DFT results

When HfAl2Mn3 [P4/mmm, #123] is calculated with rMS-RPBEl, the cell volume V is 90.86 Å³ and the number of atoms in the cell is 6.

We ran PET-OMat-S (machine-learned potential) on ScNbRu [Pmmm, #47] and found that its cell volume V is 210.0 Å³ and its number of atoms in the cell is 12.